{"compound": "monoclinic HfTi2S6", "space_group": "#12", "method": "r2SCAN+D3(BJ)", "unit cell volume [Å³]": 364.1, "number of atoms in the cell": 18, "volume per atom [Å³]": 20.23}
{"compound": "tetragonal Co2AgAl3", "space_group": "#123", "method": "HISS", "cell volume [Å³]": 77.12, "number of formula units Z": 1}